Calculated properties

Compound  Space group  Functional  Result
LaMgNiSi2  I-4m2  r²SCAN  plasma energy 3.68 eV; RMS Fermi velocity 5.69 ×10⁵ m/s; λ × ρ_0 21.0 ×10⁻¹⁶ Ω m²; min. plasma freq. 3.27 eV; largest principal value of ω_p 3.87 eV; ρλ product along the best axis 20.1 ×10⁻¹⁶ Ω m²
ZrNi4Al2  P21/m  r²SCAN  plasma energy 3.28 eV; RMS Fermi velocity 3.22 ×10⁵ m/s; λ × ρ_0 15.5 ×10⁻¹⁶ Ω m²; min. plasma freq. 2.49 eV; largest principal value of ω_p 4.14 eV; ρλ product along the best axis 10.2 ×10⁻¹⁶ Ω m²
V5Ga4  I4/mmm  r²SCAN  plasma energy 2.79 eV; RMS Fermi velocity 3.11 ×10⁵ m/s; λ × ρ_0 21.0 ×10⁻¹⁶ Ω m²; min. plasma freq. 2.32 eV; largest principal value of ω_p 3.54 eV; ρλ product along the best axis 12.6 ×10⁻¹⁶ Ω m²
Mg2Pd5As2  P4/mmm  r²SCAN  plasma energy 3.95 eV; RMS Fermi velocity 5.70 ×10⁵ m/s; λ × ρ_0 19.5 ×10⁻¹⁶ Ω m²; min. plasma freq. 3.79 eV; largest principal value of ω_p 4.03 eV; ρλ product along the best axis 18.1 ×10⁻¹⁶ Ω m²
Sc4ZnC2S  P-6m2  r²SCAN  plasma energy 2.56 eV; RMS Fermi velocity 4.69 ×10⁵ m/s; λ × ρ_0 37.5 ×10⁻¹⁶ Ω m²; min. plasma freq. 0.27 eV; largest principal value of ω_p 3.13 eV; ρλ product along the best axis 25.2 ×10⁻¹⁶ Ω m²
CeSbTe  P4/nmm  r2SCAN+rVV10  plasma energy 2.56 eV; RMS Fermi velocity 3.14 ×10⁵ m/s; λ × ρ_0 36.2 ×10⁻¹⁶ Ω m²; min. plasma freq. 0.51 eV; largest principal value of ω_p 3.11 eV; ρλ product along the best axis 25.4 ×10⁻¹⁶ Ω m²
Ca3Ag3In8  Immm  r²SCAN  plasma energy 4.03 eV; RMS Fermi velocity 7.97 ×10⁵ m/s; λ × ρ_0 25.1 ×10⁻¹⁶ Ω m²; min. plasma freq. 3.48 eV; largest principal value of ω_p 4.29 eV; ρλ product along the best axis 21.5 ×10⁻¹⁶ Ω m²
Ag4Ga  I4/m  r²SCAN  plasma energy 7.81 eV; RMS Fermi velocity 12.1 ×10⁵ m/s; λ × ρ_0 10.1 ×10⁻¹⁶ Ω m²; min. plasma freq. 7.70 eV; largest principal value of ω_p 7.86 eV; ρλ product along the best axis 10.1 ×10⁻¹⁶ Ω m²
LaVSi3  P63/mmc  r²SCAN  plasma energy 1.06 eV; RMS Fermi velocity 2.53 ×10⁵ m/s; λ × ρ_0 115 ×10⁻¹⁶ Ω m²; min. plasma freq. 0.90 eV; largest principal value of ω_p 1.13 eV; ρλ product along the best axis 104 ×10⁻¹⁶ Ω m²
U4Al7Si5  I4/mmm  r²SCAN  plasma energy 2.25 eV; RMS Fermi velocity 2.40 ×10⁵ m/s; λ × ρ_0 26.1 ×10⁻¹⁶ Ω m²; min. plasma freq. 2.21 eV; largest principal value of ω_p 2.27 eV; ρλ product along the best axis 25.4 ×10⁻¹⁶ Ω m²
Hf2TaGe6  C222  r²SCAN  plasma energy 4.66 eV; RMS Fermi velocity 7.37 ×10⁵ m/s; λ × ρ_0 17.6 ×10⁻¹⁶ Ω m²; min. plasma freq. 4.40 eV; largest principal value of ω_p 4.80 eV; ρλ product along the best axis 16.2 ×10⁻¹⁶ Ω m²
Mg2B  R-3m  r²SCAN  plasma energy 5.86 eV; RMS Fermi velocity 8.70 ×10⁵ m/s; λ × ρ_0 13.5 ×10⁻¹⁶ Ω m²; min. plasma freq. 5.13 eV; largest principal value of ω_p 6.19 eV; ρλ product along the best axis 12.3 ×10⁻¹⁶ Ω m²
V4SbTe8  F-43m  r2SCAN+rVV10  plasma energy 1.88 eV; RMS Fermi velocity 2.74 ×10⁵ m/s; λ × ρ_0 62.0 ×10⁻¹⁶ Ω m²; spin polarization of the current -38 %
NaHoPd6O8  Pm-3  r²SCAN  plasma energy 1.05 eV; RMS Fermi velocity 1.81 ×10⁵ m/s; λ × ρ_0 90.1 ×10⁻¹⁶ Ω m²
G-phase Zr6Co7Al16  -  r²SCAN  plasma energy 2.31 eV; RMS Fermi velocity 2.61 ×10⁵ m/s; λ × ρ_0 27.9 ×10⁻¹⁶ Ω m²; spin polarization of the current 33 %
Nb3V3Pt2  R32  r²SCAN  plasma energy 2.58 eV; RMS Fermi velocity 2.12 ×10⁵ m/s; λ × ρ_0 17.5 ×10⁻¹⁶ Ω m²; min. plasma freq. 2.50 eV; largest principal value of ω_p 2.61 eV; ρλ product along the best axis 16.9 ×10⁻¹⁶ Ω m²